Q: What does PBE+D3(BJ) give for rhombohedral ordered In0.5Ga0.5S [R3m, No. 160]?
A: The unit-cell volume (hexagonal axes) is 284.6 Å³ and the number of atoms in the cell is 12.

Q: What does HSE03 give for γ-MoC [P-6m2, No. 187]?
A: The unit cell volume (Z = 1) is 20.28 Å³ and the volume per atom is 10.14 Å³.

Task: estimate the SevenNet-0 (machine-learned potential) result for orthorhombic PdRb2F2Br2 [Pmm2, No. 25].
Answer: volume of the conventional unit cell 203.9 Å³, number of formula units Z 1 and volume per atom 29.12 Å³

Q: What does r2SCAN+rVV10 give for orthorhombic LaB2N3 [C222_1, No. 20]?
A: The cell volume (Z = 4) is 269.8 Å³.

Task: estimate the r2SCAN result for tetragonal SnHgK2Se4 [I-42m, No. 121].
Answer: volume of the unit cell (16 atoms) 465.1 Å³

Q: What does LAK give for SiSn [R-3m]?
A: The volume of the unit cell (hexagonal axes, 12 atoms) is 339.4 Å³ and the volume per atom is 28.28 Å³.

Q: What does SevenNet-l3i5 (machine-learned potential) give for Ag3SO4F [P-43m]?
A: The cell volume V is 131.7 Å³, the number of atoms in the cell is 9 and the volume per atom is 14.64 Å³.

Q: What does HISS give for Hf5C4O [R-3m]?
A: The volume of the conventional unit cell (hexagonal axes, 30 atoms) is 369.7 Å³.

Q: What does PBEsol give for Ti8Al2C3NO2 [Cm]?
A: The conventional cell volume (Z = 2) is 368.0 Å³.

Task: estimate the MACE-MPA-0 (machine-learned potential) result for orthorhombic Zn2TiTa3Si2 [Fmm2, No. 42].
Answer: volume of the conventional unit cell (32 atoms) 488.0 Å³

Q: What does r2SCAN give for tetragonal AlNi2Nb [P4/mmm, No. 123]?
A: The unit-cell volume (4 atoms) is 51.39 Å³ and the volume per atom is 12.85 Å³.

Q: What does PBEsol give for AlScO3 perovskite [Pnma, No. 62]?
A: The conventional cell volume is 185.0 Å³ and the number of atoms in the cell is 20.

Task: estimate the SevenNet-l3i5 (machine-learned potential) result for cubic YF3 [Pm-3m, No. 221].
Answer: volume of the unit cell 85.27 Å³ and number of formula units Z 1

Q: What does vdW-DF give for orthorhombic W2TiTa [Pmmm, No. 47]?
A: The conventional cell volume is 68.20 Å³ and the number of atoms in the cell is 4.

Task: estimate the PBEsol result for monoclinic Zr2HfBa2O8 [C2/m, No. 12].
Answer: unit cell volume 420.9 Å³ and number of atoms in the cell 26

Q: What does HSE06 give for tetragonal MoNa2OBr5 [I4mm, No. 107] (remark: not the ground state)?
A: The unit-cell volume is 651.3 Å³ and the number of formula units Z is 2.

Q: What does r2SCAN give for rhombohedral Zr2Mg [R-3m, No. 166]?
A: The unit cell volume (hexagonal axes, Z = 3) is 211.6 Å³.

Q: What does PBE+D3(BJ) give for trigonal Bi2Te [P-3m1, No. 164]?
A: The unit cell volume (Z = 4) is 402.5 Å³ and the volume per atom is 33.54 Å³.

Q: What does r2SCAN give for monoclinic Cu8Cs3Se6 [C2/m, No. 12]?
A: The volume of the conventional unit cell (34 atoms) is 765.0 Å³ and the volume per atom is 22.50 Å³.

Q: What does PBEsol give for cubic NpS [Pm-3m, No. 221]?
A: The volume of the conventional unit cell is 36.85 Å³ and the number of atoms in the cell is 2.

Task: estimate the r2SCAN result for rhombohedral Ir3VHf2 [R-3m, No. 166].
Answer: unit-cell volume (hexagonal axes, Z = 3) 293.4 Å³

Q: What does r2SCAN give for monoclinic Sc6Ge [C2/c, No. 15]?
A: The volume of the conventional unit cell is 2566 Å³, the number of formula units Z is 16 and the volume per atom is 22.91 Å³.

Task: estimate the PBEsol result for orthorhombic RhMn5 [Cmmm, No. 65].
Answer: conventional cell volume (12 atoms) 136.9 Å³ and volume per atom 11.41 Å³

Task: estimate the r2SCAN result for LiCaAs [P-62m].
Answer: volume of the unit cell (9 atoms) 187.8 Å³

Task: estimate the r2SCAN result for Lu2BiPO8 [C2].
Answer: unit cell volume 282.8 Å³ and number of formula units Z 2

Q: What does MACE-MPA-0 (machine-learned potential) give for tetragonal SrHfO3 [I4/mcm]?
A: The cell volume V is 278.9 Å³ and the number of formula units Z is 4.

Task: estimate the PBEsol result for cubic Pb2SSe [Fd-3m, No. 227].
Answer: cell volume V 1730 Å³ and number of formula units Z 16

Q: What does r2SCAN give for rhombohedral ScNa3Cl6 [R-3, No. 148]?
A: The volume of the conventional unit cell (hexagonal axes) is 745.3 Å³ and the number of formula units Z is 3.

Q: What does PBEsol give for tetragonal MnLiAs [P4/nmm, No. 129]?
A: The conventional cell volume is 85.98 Å³, the number of atoms in the cell is 6 and the volume per atom is 14.33 Å³.

Q: What does PBE give for tetragonal Sb2Ga3P5 [I-4m2, No. 119]?
A: The unit cell volume is 478.4 Å³ and the number of atoms in the cell is 20.

Task: estimate the HSE06 result for MnZnF4 [Pnc2] (remark: not the ground state).
Answer: unit cell volume 147.9 Å³ and number of formula units Z 2

Q: What does r2SCAN give for hexagonal ZnS [P6_3/mmc, No. 194]?
A: The unit cell volume (4 atoms) is 65.64 Å³.